Computed values

r²SCAN predicts that cubic PtEuSi [P213, No. 198] has a bulk modulus B of 93 GPa. r²SCAN gives cubic RhCa2 [Fm-3m, No. 225] a bulk modulus B of 43 GPa. PET-OMAD-S (machine-learned potential) predicts that cubic RhNb3 [Fm-3m, No. 225] has a bulk modulus B of 192 GPa. r²SCAN predicts that tetragonal Al2AuPtSr [P4/nmm, No. 129] has a bulk modulus B of 94 GPa. r²SCAN+rVV10 gives orthorhombic CaSr3Sb2S [Immm, No. 71] a bulk modulus B of 40 GPa. r²SCAN gives HfFeB2 [Pnma] a bulk modulus B of 211 GPa. HSE06 gives RaSnH6 [R-3] a bulk modulus B of 25 GPa. r²SCAN gives orthorhombic Sc6SbTe2 [Pnma, No. 62] a bulk modulus B of 73 GPa. r²SCAN+U gives CaNi2(AsO4)2 [R-3] a bulk modulus B of 85 GPa. PET-OMat-S (machine-learned potential) predicts that Rb2NaInCl4 [P2/m] has a bulk modulus B of 16 GPa. r²SCAN gives La3Ru2Ge4 [C2/m] a bulk modulus B of 90 GPa. r²SCAN gives monoclinic AgNa2F6 [P21/c, No. 14] a bulk modulus B of 20 GPa. r²SCAN predicts that orthorhombic Fe11WTb [Imm2, No. 44] has a bulk modulus B of 150 GPa. r²SCAN predicts that cubic In2Rh6C [Fm-3m, No. 225] has a bulk modulus B of 224 GPa. PBEsol predicts that orthorhombic TiSi3O8 [Pmmm, No. 47] has a bulk modulus B of 268 GPa. r²SCAN+rVV10 gives monoclinic SrHPO3·H2O [P21/c, No. 14] a bulk modulus B of 45 GPa. r²SCAN predicts that triclinic Os2CoAs4P2 [P-1, No. 2] has a bulk modulus B of 177 GPa. r²SCAN gives tetragonal Zr2NiN2 [I4/mmm, No. 139] a bulk modulus B of 240 GPa. r²SCAN gives tetragonal PtCo2Zr2 [P4/mbm, No. 127] a bulk modulus B of 161 GPa. r²SCAN gives hexagonal GaFe3Ge2 [P6/mmm, No. 191] a bulk modulus B of 128 GPa. r²SCAN predicts that tetragonal Al3Rh2V [P4/mmm, No. 123] has a bulk modulus B of 171 GPa. PBEsol gives tetragonal TaYGe [P4/nmm, No. 129] a bulk modulus B of 116 GPa. PBEsol predicts that MnRhAl2 [I4/mmm] has a bulk modulus B of 158 GPa. r²SCAN gives orthorhombic Mg4La3Si4 [Immm, No. 71] a bulk modulus B of 64 GPa. r²SCAN+rVV10 predicts that monoclinic CaSeO3 [P21/c, No. 14] has a bulk modulus B of 29 GPa. r²SCAN gives tetragonal PtZnTeO6 [P42nm, No. 102] a bulk modulus B of 209 GPa. r²SCAN+rVV10 predicts that orthorhombic TiBa2Se3S [Immm, No. 71] has a bulk modulus B of 57 GPa. r²SCAN+rVV10 predicts that hexagonal Te2Se [P63mc, No. 186] has a bulk modulus B of 28 GPa. r²SCAN+rVV10 predicts that SnSbSe4 [C2/m] has a bulk modulus B of 33 GPa. r²SCAN gives cubic RuNiTa6 [Pm-3, No. 200] a bulk modulus B of 229 GPa. r²SCAN+rVV10 gives Ag13Au3Te6S2 [R32] (no spin) a bulk modulus B of 58 GPa. r²SCAN gives Nd4Si3S12 [R3c] a bulk modulus B of 60 GPa.